Cd4CuO5 (space group I4/m, #87)
functional: MACE-MPA-0 (machine-learned potential)
bulk elastic modulus: 128 GPa

Ga4AlBN2As4 (space group Cm, #8)
functional: PET-OMat-S (machine-learned potential)
bulk elastic modulus: 85 GPa

Pb3Si5 (space group I-42m, #121)
functional: PBEsol
bulk elastic modulus: 56 GPa

ReB4 (space group P63/mmc)
functional: PET-OMAD, Reuss's bound at 300 K, on a structure that the potential relaxed and DFT didn't
bulk elastic modulus: 257 GPa

Sc3SeS3 (space group I4132)
functional: r2SCAN+rVV10
bulk elastic modulus: 72 GPa

RbNa2VO4 (space group I-42m, #121)
functional: PET-MAD-S 1.6 (machine-learned potential)
bulk elastic modulus: 47 GPa

AgGa5Te8 (space group P-42m, #111)
functional: r2SCAN+rVV10
bulk elastic modulus: 36 GPa

SrMg3Al2 (space group C2/m)
functional: r2SCAN
bulk elastic modulus: 39 GPa